We ran derived from Berry phases for the Born charges (r2SCAN) on Al1 In1 Mn1 S4 (space group I-4) and found that its average transverse effective charge of indium is 2.84 e.